According to r2SCAN, Cd₂Na₂RbKTe₄ [C222] has a mean distance from K to its 8 nearest neighbours of 3.948 Å.